{"formula": "HfZrO4 (HZO)", "sg": "Pc, No. 7", "case": "Ti_Hf–Y_Hf, an ordered alloy", "xc": "HSE06", "remark": "the host may rearrange around Ti_Hf–Y_Hf(+1)", "E_b (> 0 is attractive) for Ti_Hf (q = +1) + Y_Hf (q = 0) → (Ti_Hf-Y_Hf) (q = +1) [eV]": 0.33}
{"formula": "corundum (aluminum oxide)", "case": "Ge_Al–Hf_Al", "xc": "HSE06", "E_b (> 0 is attractive) for p-type limit, E_F = E_v [eV]": -0.38, "E_b (> 0 is attractive) for E_F = E_v + E_g/2 [eV]": -0.38, "E_b (> 0 is attractive) for neutral defects [eV]": 2.92}
{"formula": "bixbyite indium(III) oxide", "sg": "Ia-3, No. 206", "case": "Ge_In–Mo_In", "xc": "PBE0", "E_b (> 0 is attractive) for Ge_In (q = +1) + Mo_In (q = +3) → (Ge_In-Mo_In) (q = +4) [eV]": -0.68, "E_b (> 0 is attractive) for Ge_In (q = +1) + Mo_In (q = +2) → (Ge_In-Mo_In) (q = +3) [eV]": -0.47}
{"formula": "quartz-type germania", "case": "N_O–Si_Ge", "xc": "PBE0", "E_b (> 0 is attractive) for N_O (q = +1) + Si_Ge (q = 0) → (N_O-Si_Ge) (q = +1) [eV]": -0.13, "E_b (> 0 is attractive) for N_O (q = 0) + Si_Ge (q = 0) → (N_O-Si_Ge) (q = 0) [eV]": -0.29, "E_b (> 0 is attractive) for N_O (q = -1) + Si_Ge (q = 0) → (N_O-Si_Ge) (q = -1) [eV]": -0.41}